Computed values

1. orthorhombic intermetallic Sc2Pd5Pt in Pbam: r²SCAN ⟨V_Bader⟩(Sc) 9.7 Å^3, ⟨V_Bader⟩(Pd) 17.3 Å^3, ⟨V_Bader⟩(Pt) 19.7 Å^3
2. orthorhombic intermetallic Mg14HfNb in Amm2: r²SCAN ⟨V_Bader⟩(Mg) 15.0 Å^3, ⟨V_Bader⟩(Hf) 58.8 Å^3, ⟨V_Bader⟩(Nb) 63.4 Å^3
3. hexagonal intermetallic TmHg3 in P63/mmc: r²SCAN ⟨V_Bader⟩(Tm) 16.1 Å^3, ⟨V_Bader⟩(Hg) 24.9 Å^3
4. Cs2Ge4O7 in P-3m1: r²SCAN ⟨V_Bader⟩(Cs) 32.7 Å^3, ⟨V_Bader⟩(Ge) 15.6 Å^3, ⟨V_Bader⟩(O) 16.3 Å^3
5. tetragonal potassium rhodium phosphide (KRh2P2) in I4/mmm: r²SCAN ⟨V_Bader⟩(K) 20.4 Å^3, ⟨V_Bader⟩(Rh) 17.5 Å^3, ⟨V_Bader⟩(P) 22.4 Å^3
6. tetragonal intermetallic NiGa2 in I4/mmm: r²SCAN ⟨V_Bader⟩(Ni) 13.7 Å^3, ⟨V_Bader⟩(Ga) 15.4 Å^3
7. hexagonal LaN7Si4Sr in P63mc: r²SCAN ⟨V_Bader⟩(Sr) 18.2 Å^3, ⟨V_Bader⟩(La) 17.3 Å^3, ⟨V_Bader⟩(Si) 3.6 Å^3, ⟨V_Bader⟩(N) 16.4 Å^3
8. tetragonal thorium aluminum carbide (Th3Al2C2) in I4/mmm: r²SCAN ⟨V_Bader⟩(Th) 23.4 Å^3, ⟨V_Bader⟩(Al) 21.4 Å^3, ⟨V_Bader⟩(C) 17.2 Å^3
9. triclinic Cu3O14P4 in P-1: r²SCAN ⟨V_Bader⟩(Cu) 8.0 Å^3, ⟨V_Bader⟩(P) 2.8 Å^3, ⟨V_Bader⟩(O) 13.7 Å^3
10. BiInS3 in P21/m: r2SCAN+rVV10 ⟨V_Bader⟩(Bi) 22.1 Å^3, ⟨V_Bader⟩(In) 15.2 Å^3, ⟨V_Bader⟩(S) 28.9 Å^3
11. tetragonal iron nickel silicide (Fe5NiSi2) in P-4m2: r²SCAN ⟨V_Bader⟩(Fe) 10.5 Å^3, ⟨V_Bader⟩(Ni) 11.3 Å^3, ⟨V_Bader⟩(Si) 12.3 Å^3
12. C10H10Br4I2N2O2U in P-1: r2SCAN+rVV10 ⟨V_Bader⟩(N) 13.8 Å^3, ⟨V_Bader⟩(H) 5.3 Å^3, ⟨V_Bader⟩(U) 17.0 Å^3, ⟨V_Bader⟩(C) 10.3 Å^3, ⟨V_Bader⟩(O) 17.2 Å^3, ⟨V_Bader⟩(I) 44.5 Å^3
13. cubic intermetallic Ba2PdAu in Fm-3m: r²SCAN ⟨V_Bader⟩(Ba) 26.8 Å^3, ⟨V_Bader⟩(Pd) 33.2 Å^3, ⟨V_Bader⟩(Au) 34.1 Å^3
14. triclinic barium calcium silver fluoride (BaCa2AgF8) in P-1: r²SCAN ⟨V_Bader⟩(Ag) 16.1 Å^3, ⟨V_Bader⟩(Ba) 22.8 Å^3, ⟨V_Bader⟩(Ca) 11.9 Å^3, ⟨V_Bader⟩(F) 14.9 Å^3
15. Mg7Pt2Au2 in Imm2: r²SCAN ⟨V_Bader⟩(Mg) 6.3 Å^3, ⟨V_Bader⟩(Pt) 41.9 Å^3, ⟨V_Bader⟩(Au) 35.8 Å^3
16. Cu4CoBr6F in Cm: r2SCAN+U ⟨V_Bader⟩(Cu) 14.7 Å^3, ⟨V_Bader⟩(Co) 11.6 Å^3, ⟨V_Bader⟩(Br) 32.1 Å^3, ⟨V_Bader⟩(F) 13.0 Å^3
17. Ba2GeSe in Cmcm: r2SCAN+rVV10 ⟨V_Bader⟩(Ba) 30.1 Å^3, ⟨V_Bader⟩(Ge) 36.5 Å^3, ⟨V_Bader⟩(Se) 43.0 Å^3
18. RbNaTcF6 in P-31c: r²SCAN ⟨V_Bader⟩(Rb) 27.4 Å^3, ⟨V_Bader⟩(Na) 8.4 Å^3, ⟨V_Bader⟩(Tc) 10.5 Å^3, ⟨V_Bader⟩(F) 17.2 Å^3
19. rhombohedral Br12Pr7Si in R-3: r2SCAN+rVV10 ⟨V_Bader⟩(Pr) 22.4 Å^3, ⟨V_Bader⟩(Si) 33.3 Å^3, ⟨V_Bader⟩(Br) 39.1 Å^3
20. hexagonal intermetallic PuAgCd in P-6m2: r²SCAN ⟨V_Bader⟩(Pu) 22.6 Å^3, ⟨V_Bader⟩(Ag) 22.3 Å^3, ⟨V_Bader⟩(Cd) 22.2 Å^3
21. tetragonal barium gallium germanide (Ba5Ga2Ge) in I4/mcm: r²SCAN ⟨V_Bader⟩(Ba) 35.4 Å^3, ⟨V_Bader⟩(Ga) 40.3 Å^3, ⟨V_Bader⟩(Ge) 54.6 Å^3
22. orthorhombic intermetallic MnAl2 in Cmmm: r²SCAN ⟨V_Bader⟩(Mn) 16.4 Å^3, ⟨V_Bader⟩(Al) 13.3 Å^3
23. monoclinic C12H7Cl2NO6 in Pc: r2SCAN+rVV10 ⟨V_Bader⟩(C) 8.9 Å^3, ⟨V_Bader⟩(H) 3.8 Å^3, ⟨V_Bader⟩(O) 16.3 Å^3, ⟨V_Bader⟩(N) 13.8 Å^3, ⟨V_Bader⟩(Cl) 28.7 Å^3
24. Ba3HfS5 in I4/mcm: r2SCAN+rVV10 ⟨V_Bader⟩(Ba) 26.6 Å^3, ⟨V_Bader⟩(Hf) 14.2 Å^3, ⟨V_Bader⟩(S) 32.2 Å^3
25. orthorhombic barium yttrium gold silicide (BaYAuSi3) in Fmmm: r²SCAN ⟨V_Bader⟩(Ba) 24.4 Å^3, ⟨V_Bader⟩(Y) 17.8 Å^3, ⟨V_Bader⟩(Au) 28.3 Å^3, ⟨V_Bader⟩(Si) 22.3 Å^3
26. orthorhombic intermetallic Sc6Fe in Pnma: r²SCAN ⟨V_Bader⟩(Sc) 19.6 Å^3, ⟨V_Bader⟩(Fe) 38.2 Å^3
27. monoclinic cerium zirconium oxide (Ce5Zr2O12) in C2/m: r2SCAN+U ⟨V_Bader⟩(Ce) 17.8 Å^3, ⟨V_Bader⟩(Zr) 9.8 Å^3, ⟨V_Bader⟩(O) 15.1 Å^3
28. quadruple perovskite Cu3Fe4O12Tm: r2SCAN+U ⟨V_Bader⟩(Tm) 12.0 Å^3, ⟨V_Bader⟩(Cu) 9.2 Å^3, ⟨V_Bader⟩(Fe) 7.2 Å^3, ⟨V_Bader⟩(O) 10.9 Å^3
29. ThRu in Cmcm: r²SCAN ⟨V_Bader⟩(Th) 22.5 Å^3, ⟨V_Bader⟩(Ru) 22.1 Å^3
30. monoclinic intermetallic NiPtBi4 in P2/m: r2SCAN+rVV10 ⟨V_Bader⟩(Ni) 15.0 Å^3, ⟨V_Bader⟩(Pt) 24.4 Å^3, ⟨V_Bader⟩(Bi) 28.6 Å^3
31. orthorhombic lanthanum tin telluride (La3SnTe2) in Immm: r2SCAN+rVV10 ⟨V_Bader⟩(La) 25.0 Å^3, ⟨V_Bader⟩(Sn) 45.2 Å^3, ⟨V_Bader⟩(Te) 43.4 Å^3
32. triclinic C11H7Br2N5O6 in P-1: r2SCAN+rVV10 ⟨V_Bader⟩(C) 8.5 Å^3, ⟨V_Bader⟩(H) 4.1 Å^3, ⟨V_Bader⟩(O) 16.4 Å^3, ⟨V_Bader⟩(N) 12.2 Å^3, ⟨V_Bader⟩(Br) 35.8 Å^3